First-principles data

At the rev-vdW-DF2 level, CrPCl in P-6m2 shows a conventional cell volume (6 atoms) of 120.8 Å³.
According to DFT (r2SCAN), AgSbTe2 in Pnma has a cell volume V of 528.8 Å³, a number of formula units Z of 4 and a volume per atom of 33.05 Å³.
At the DFT (r2SCAN) level, CuNpF6 in I4/m shows a cell volume of 280.8 Å³, a number of formula units Z of 2 and a volume per atom of 17.55 Å³.
According to DFT (PBE), Na2BaMgPNO8 in P3 has a unit cell volume (Z = 1) of 171.4 Å³ and a volume per atom of 12.24 Å³.
According to DFT (r2SCAN), VZn2CdGa3 in C2/m has a volume of the conventional unit cell (14 atoms) of 232.7 Å³.
At the GFN1-xTB (tight binding) level, InGa3Al3P7 in Cm shows a conventional cell volume (28 atoms) of 626.5 Å³ and a volume per atom of 22.37 Å³.
At the DFT (PBE) level, Cs2MoF6 in P-3m1 shows a volume of the conventional unit cell of 184.4 Å³, a number of atoms in the cell of 9 and a volume per atom of 20.49 Å³.
According to r2SCAN+rVV10, BaNdAgTe3 in Cmcm has a unit cell volume (24 atoms) of 798.0 Å³.
At the DFT (r2SCAN) level, Cs2PdSb2 in Cmcm shows a conventional cell volume (20 atoms) of 801.1 Å³.
According to SCAN, TiMnRhSn in F-43m has a unit-cell volume (16 atoms) of 232.6 Å³ and a volume per atom of 14.54 Å³.
According to DFT (PBEsol), CaFeO2 in P4/mmm has a volume of the conventional unit cell (Z = 1) of 45.29 Å³.
According to DFT (r2SCAN), CaSO4 in Pmn21 has a unit cell volume of 153.5 Å³ and a number of atoms in the cell of 12.